First-principles data

We ran r2SCAN meta-GGA on Zr₄ON₃F₅ [P2₁/c, no. 14] and found that its avg. Bader charge (Zr) is 2.58 e, its avg. Bader charge (O) is -1.35 e, its avg. Bader charge (N) is -1.65 e and its avg. Bader charge (F) is -0.80 e.